Calculated properties

Within r2SCAN, SnIn2CuBa (I4mm) is found to have a median phonon energy weighted by contribution to the resistivity at 77 K of 9.4 meV. Within r2SCAN+rVV10, K3SbS3 (P213) is found to have an average Bader volume per K atom of 21.5 Å³, an average Bader volume per Sb atom of 30.2 Å³ and an average Bader volume per S atom of 37.3 Å³. Within r2SCAN, ordered AlP0.6As0.4 (Imm2) is found to have a lowest zone-center optical phonon frequency (negative if imaginary) of 86.62 cm^-1, an average κL at 300 K of 45.16 W m⁻¹ K⁻¹ and an average lattice thermal conductivity of the isotopically pure crystal at 300 K of 45.16 W m⁻¹ K⁻¹. A vacancy on the Zn sublattice in ZnCa2N2 (I4/mmm) was studied in r2SCAN with HSE06 band edges, where its ε(3+/2+) − Ev equals 0.07 eV, its Ec − ε(3+/2+) equals 1.57 eV, its ε(2+/+) − Ev equals 1.15 eV and its Ec − ε(2+/+) equals 0.50 eV. Within rVV10, ErHBr2 (P63/mmc) is found to have a spin polarization near the Fermi level of -91.86 % and a largest local magnetic moment (spin contribution) of 2.779 μB. Within r2SCAN, InBa2O3Br (P4/nmm) is found to have a lowest zone-center optical phonon frequency (negative if imaginary) of 38.27 cm^-1, a ⟨ε∞⟩ of 3.975 and a n∞ (orientational average) of 1.994. C18H12CuN6S4 (P-1) was studied in r2SCAN+rVV10, where its density of states effective mass for electrons equals 7.8 m₀, its effective density of states in the conduction band at 300 K equals 5.5e+20 cm^-3, its energy of the next same-spin conduction band above the lowest conduction band equals 0.58 eV, its separation between the spin-up and spin-down conduction band minima equals 0.62 eV, its valence-band hole effective mass equals 9.5 m₀ and its m*_DOS,h equals 5.1 m₀. Within r2SCAN, Rh3AgCa2O8 (R3m) is found to have a V/N of 12.9 Å³/atom. Within r2SCAN, CuAg6S4 (C2) is found to have a product of resistivity and electron mean free path along the least favourable axis of 77.1 ×10⁻¹⁶ Ω m². Within r2SCAN, Ta2AuS4 (Imm2) is found to have an elastic shear modulus of 29 GPa and a Young modulus of 77 GPa. Ag3O (P21/m) was studied in r2SCAN, where its electric field gradient Vzz at O equals -3.90 ×10²¹ V/m², its oxygen electric field gradient (EFG) asymmetry parameter equals 0.14, its size of the O NMR quadrupolar coupling CQ equals 2.41 MHz and its highest zero-field quadrupole resonance frequency of the O nuclei equals 0.721 MHz. CaFeP4O12 (C2/c) was studied in r2SCAN+U shifted to the HSE06 gap, where its photon energy at which the direct absorption coefficient reaches 1 μm⁻¹ equals 5.95 eV, its computed absorption onset energy minus bandgap equals 1.49 eV, its photon energy at which the direct absorption coefficient reaches 10 μm⁻¹ equals 7.34 eV, its absorption coefficient at 589 nm from direct transitions equals 0.00 per μm and its ideal solar cell efficiency η (thickness L = 0.5 μm, direct absorption) equals 0.0 %.